Calculations on ZnFeZr6 in C2/m with DFT (r2SCAN) yield a maximum integrated spin magnetization within an atomic sphere of 1.21 Bohr magnetons. Calculations on MnRbBr2Cl in R-3m with r2SCAN+U+rVV10 yield a maximum integrated spin magnetization within an atomic sphere of 4.53 Bohr magnetons. Calculations on ZnFeMn6N2 in P4/mmm with DFT (r2SCAN) yield a maximum integrated spin magnetization within an atomic sphere of 3.91 Bohr magnetons. Calculations on Al4PdFe3 in P2/m with DFT (r2SCAN) yield a maximum integrated spin magnetization within an atomic sphere of 2.28 Bohr magnetons. With DFT (r2SCAN), we obtain for Fe3Ni3Si2 in Pmmm a maximum integrated spin magnetization within an atomic sphere of 2.59 Bohr magnetons. Calculations on Sr2CoSbO6 in I4/mmm with r2SCAN+U yield a maximum integrated spin magnetization within an atomic sphere of 2.98 Bohr magnetons. With r2SCAN+U, we obtain for Np3SrK4O12 in Im-3m a maximum integrated spin magnetization within an atomic sphere of 0.96 Bohr magnetons. Calculations on CuN4S4Cl2 in Pnma with r2SCAN+rVV10 yield a maximum integrated spin magnetization within an atomic sphere of 0.58 Bohr magnetons and an energy of the lowest competing magnetic order relative to the lowest altermagnetic order of -7.7 meV per magnetic atom. Calculations on Al12Ru4U3 in P63/mmc with DFT (r2SCAN) yield a maximum integrated spin magnetization within an atomic sphere of 2.20 Bohr magnetons, an avg. spin splitting (VBM − 1 eV to VBM) of 0.018 eV and a mean spin splitting ⟨ΔEs⟩ of the empty bands (lowest 1 eV) of 0.020 eV. Calculations on In3TiSc4 in I4/mmm with DFT (r2SCAN) yield a maximum integrated spin magnetization within an atomic sphere of 1.89 Bohr magnetons. Calculations on MnNbTe5 in Cmcm with r2SCAN+rVV10 yield a maximum integrated spin magnetization within an atomic sphere of 3.57 Bohr magnetons and an energy of the lowest competing magnetic order relative to the lowest altermagnetic order of -5.5 meV per magnetic atom. Calculations on YMn2C2 in Fddd with DFT (r2SCAN) yield a maximum integrated spin magnetization within an atomic sphere of 1.88 Bohr magnetons and an energy of the lowest competing magnetic order relative to the lowest altermagnetic order of -114 meV per magnetic atom. With DFT (r2SCAN), we obtain for Ti3RuPd2 in P4/mmm a maximum integrated spin magnetization within an atomic sphere of 0.75 Bohr magnetons. Calculations on MnCs2SiO4 in Cmc21 with r2SCAN+U yield a maximum integrated spin magnetization within an atomic sphere of 3.98 Bohr magnetons, an avg. spin splitting (VBM − 1 eV to VBM) of 0.002 eV, a mean spin splitting ⟨ΔEs⟩ of the empty bands (lowest 1 eV) of 0.015 eV and an energy of the lowest competing magnetic order relative to the lowest altermagnetic order of 0.3 meV per magnetic atom. Calculations on CeMn2Ge2 in I4/mmm with DFT (r2SCAN) yield a maximum integrated spin magnetization within an atomic sphere of 3.65 Bohr magnetons. With r2SCAN+rVV10, we obtain for KMnPaSe4 in P21/m a maximum integrated spin magnetization within an atomic sphere of 3.96 Bohr magnetons.